r²SCAN, harmonic, at constant volume run on CaMg₇ScSn [P4/mmm, tetragonal] finished: harmonic heat capacity at 298 K by r2SCAN = 236 J/(mol K)
r²SCAN, harmonic, at constant volume run on cubic pyrochlore Ca₂O₇Ta₂, element: Ca finished: harmonic heat capacity at 298 K by r2SCAN = 214 J/(mol K)
r²SCAN, harmonic, at constant volume run on AuInAl [P4/nmm] finished: harmonic heat capacity at 298 K by r2SCAN = 71.1 J/(mol K)
r²SCAN, harmonic, at constant volume run on HgRh2S4 [Fd-3m] finished: harmonic heat capacity at 298 K by r2SCAN = 153.3 J/(mol K)